DFT results

We ran r2SCAN meta-GGA on tetragonal Co5ZnAl4 in No. 123 and found that its convex hull distance ΔE_hull is 32 meV/atom, its crystal binding energy relative to isolated atoms is 4.36 eV atom⁻¹, its N(E_F) is 0.26 per eV per atom, its band value of the electronic specific heat coefficient is 6.2 mJ/(mol K²) and its ρ is 6.80 g cm⁻³.